Simulation summary

With r²SCAN + spin-orbit coupling, we obtain for IrCo2Hf (P4/mmm, No. 123) an orbital moments (spins along a, Co) of 0.048 μB.

Calculations on NaCoRhF6 (P312) with r²SCAN+U yield a quadrupole coupling size (Co) of 98.8 MHz, a highest NQR line (Co) of 21.2 MHz, a field gradient Vzz (Rh) of -2.97 ×10²¹ V/m², a field gradient's asymmetry (Rh) of 0.00, a field gradient Vzz (F) of 12.7 ×10²¹ V/m² and a field gradient's asymmetry (F) of 0.71.

Calculations on MgPt3 (Pm-3m) with PBEsol + spin-orbit coupling yield a superconducting temperature at other mu star (0.10) of 1.7 K and a superconducting temperature at other mu star (0.16) of 0.49 K.

Calculations on the Ni_Ge defect in HgAg2GeTe2S2 (C2, No. 5) with DD-RSH-CAM yield a transition level above valence band (0/-1) of 0.20 eV, a transition level below conduction band (0/-1) of 0.80 eV, a transition level above valence band (-1/-2) of 0.34 eV and a transition level below conduction band (-1/-2) of 0.67 eV.

With r²SCAN, we obtain for iron trialuminide (P42/mnm, No. 136) an electronic permittivity of 21.2, an ionic permittivity of 19.1, a refractive index of 4.61, a birefringence of 0.163, a reflectance below the gap of 0.414 and an electronic polarisability of 12.7 Å³ per formula unit.

With r²SCAN, we obtain for La2CoP (Amm2) a permittivity at 633 nm (ε1) of 0.87 and a permittivity at 633 nm (ε2) of 15.

With r²SCAN, we obtain for La3ZnAlS7 (P63) an electronic permittivity of 6.14, an ionic permittivity of 9.23, a refractive index of 2.48, a birefringence of 0.092, a reflectance below the gap of 0.180 and an electronic polarisability of 42.2 Å³ per formula unit.

With r²SCAN, we obtain for Pt3Fe2W (P4/mmm, No. 123) a field gradient's asymmetry (W) of 0.00, a field gradient Vzz (Fe) of 4.88 ×10²¹ V/m² and a field gradient's asymmetry (Fe) of 0.00.

Calculations on Mg2CoIn8 (P4/mmm) with r²SCAN yield a quadrupole coupling size (Co) of 11.7 MHz and a highest NQR line (Co) of 2.50 MHz.

With r²SCAN, we obtain for Ag3Ga (P-6m2) a unscreened plasma energy of free electrons of 7.43 eV, a least unscreened plasma energy over polarisations of 7.27 eV, a lowest plasmon of 8.70 eV, a plasmonic quality −ε1/ε2 at 633 nm of 2.7, a sunlight absorbed by an opaque piece of 17 % and a daylight through a 10 nm film of 34 %.

With r²SCAN, we obtain for Cr2ZrS4 (C2/m) a vibrational free energy (50 K) of 41 meV/atom, a vibrational free energy (100 K) of 39 meV/atom, a vibrational free energy (200 K) of 26 meV/atom, a vibrational free energy (298 K) of 3 meV/atom, a vibrational free energy (600 K) of -108 meV/atom and a vibrational free energy (1000 K) of -314 meV/atom.

Calculations on Zr3YN4(100) surface (Pm-3m, No. 221) with r²SCAN yield a surface energy of 1.37 J/m².